{"compound": "BAl4PSb4", "space_group": "R3m", "method": "r²SCAN", "mean density of states in a window of roughly ±0.2 eV centred on E_F [states/eV per atom]": 0.020}
{"compound": "Mg-Au-Ag compound Mg2Au3Ag4", "space_group": "C2/m", "method": "PBEsol", "mean density of states in a window of roughly ±0.2 eV centred on E_F [states/eV per atom]": 0.238}
{"compound": "Co-Pt compound Co3Pt5", "space_group": "P4/mmm", "method": "HSEsol", "remark": "doubtful: the cells may be in different spin or electronic states, so their differences needn't come from the stated change", "mean density of states in a window of roughly ±0.2 eV centred on E_F [states/eV per atom]": 0.367, "spin polarization ratio near the Fermi energy [%]": -27.76, "largest on-site spin moment [μB]": 2.384}
{"compound": "PbGeSi", "space_group": "C2/m", "system": "at the lattice parameters of SnGeSi", "method": "PBEsol", "mean density of states in a window of roughly ±0.2 eV centred on E_F [states/eV per atom]": 0.132}
{"compound": "Y-Rh-In compound YRhIn2", "space_group": "Cmcm", "system": "(100) in-plane biaxial strain of -0.8%", "method": "v2-sregTM", "mean density of states in a window of roughly ±0.2 eV centred on E_F [states/eV per atom]": 0.536}
{"compound": "Ta-Al compound Ta2Al3", "space_group": "Cmcm", "system": "external pressure of 5 GPa", "method": "r²SCAN", "mean density of states in a window of roughly ±0.2 eV centred on E_F [states/eV per atom]": 0.544}
{"compound": "Ag2Sb (silver antimonide)", "space_group": "Fm-3m", "system": "at the lattice parameters of Rh2Sb", "method": "r²SCAN", "mean density of states in a window of roughly ±0.2 eV centred on E_F [states/eV per atom]": 0.287, "average band velocity magnitude at E_F [10⁵ m/s]": 11.76}
{"compound": "Rb-K-Hg-Bi compound Rb2KHg3Bi2", "space_group": "R-3m", "method": "PBEsol", "mean density of states in a window of roughly ±0.2 eV centred on E_F [states/eV per atom]": 0.759}
{"compound": "W-Au compound WAu3", "space_group": "P63/mmc", "method": "LDA", "mean density of states in a window of roughly ±0.2 eV centred on E_F [states/eV per atom]": 0.896}
{"compound": "CrGa", "space_group": "P213", "method": "LDA", "remark": "not the ground state; doubtful", "mean density of states in a window of roughly ±0.2 eV centred on E_F [states/eV per atom]": 1.048}
{"compound": "V-Ag compound V5Ag", "space_group": "Cmmm", "method": "LDA", "mean density of states in a window of roughly ±0.2 eV centred on E_F [states/eV per atom]": 0.966}
{"compound": "Nb-Mo-Cu compound Nb6Mo5Cu", "space_group": "Immm", "system": "(001) face, 20.2 Å thick film", "method": "HSE06", "mean density of states in a window of roughly ±0.2 eV centred on E_F [states/eV per atom]": 0.663}
{"compound": "W-Pd compound WPd12", "space_group": "Im-3", "system": "(001) face, 11.0 Å thick film", "method": "PBEsol", "mean density of states in a window of roughly ±0.2 eV centred on E_F [states/eV per atom]": 1.120}
{"compound": "Ti2Si", "space_group": "P-62m", "method": "HSE06", "mean density of states in a window of roughly ±0.2 eV centred on E_F [states/eV per atom]": 0.387}
{"compound": "Nb2WS2Se4", "space_group": "P3m1", "method": "GFN1-xTB (tight binding)", "mean density of states in a window of roughly ±0.2 eV centred on E_F [states/eV per atom]": 1.051}
{"compound": "HfMoS3Te", "space_group": "P3m1", "method": "LDA", "mean density of states in a window of roughly ±0.2 eV centred on E_F [states/eV per atom]": 0.656}
{"compound": "Zr4AuC2As", "space_group": "P-6m2", "method": "r²SCAN", "mean density of states in a window of roughly ±0.2 eV centred on E_F [states/eV per atom]": 0.455}
{"compound": "Ti2VSi3 (titanium vanadium silicide)", "space_group": "Amm2", "system": "(010) face, 7.5 Å thick film", "method": "TASK", "mean density of states in a window of roughly ±0.2 eV centred on E_F [states/eV per atom]": 0.548}
{"compound": "Ti-Cu-In compound Ti3Cu2In3", "space_group": "P-62m", "system": "+1.6% biaxial strain parallel to (0001), zero out-of-plane strain", "method": "rVV10", "mean density of states in a window of roughly ±0.2 eV centred on E_F [states/eV per atom]": 0.902, "spin polarization ratio near the Fermi energy [%]": -16.17, "largest on-site spin moment [μB]": 0.117, "energy difference ΔE with respect to the unstrained lattice [meV/atom]": 6.367, "mean in-plane stress (negative in compression) [GPa]": 3.419}
{"compound": "TiPdGe (titanium palladium germanide)", "space_group": "P-62m", "system": "uniaxial strain ∥ [11-20]: -0.5%", "method": "r²SCAN", "mean density of states in a window of roughly ±0.2 eV centred on E_F [states/eV per atom]": 0.500, "energy difference ΔE with respect to the unstrained lattice [meV/atom]": 0.251, "uniaxial tensile stress (negative in compression) [GPa]": -0.789}
{"compound": "Y-Ru compound YRu", "space_group": "Pm-3m", "method": "PBEsol", "mean density of states in a window of roughly ±0.2 eV centred on E_F [states/eV per atom]": 0.894, "average band velocity magnitude at E_F [10⁵ m/s]": 5.428, "Voigt–Reuss–Hill shear modulus [GPa]": 50.59, "aggregate Young's modulus Y (VRH) [GPa]": 133.6, "elastic stiffness constant C11 [GPa]": 219.5, "elastic stiffness constant C12 [GPa]": 76.47}
{"compound": "Ag-Cu-Al compound AgCu3Al3", "space_group": "R3m", "method": "vdW-DF2", "mean density of states in a window of roughly ±0.2 eV centred on E_F [states/eV per atom]": 0.337}
{"compound": "Co2NiZnN (cobalt nickel zinc nitride)", "space_group": "P4/mmm", "method": "r2SCAN+SOC", "mean density of states in a window of roughly ±0.2 eV centred on E_F [states/eV per atom]": 0.446, "largest on-site spin moment [μB]": 1.419, "maximum absolute local orbital moment [μB]": 0.019}
{"compound": "anti-NiAs-type RhB", "method": "PBEsol", "mean density of states in a window of roughly ±0.2 eV centred on E_F [states/eV per atom]": 0.131}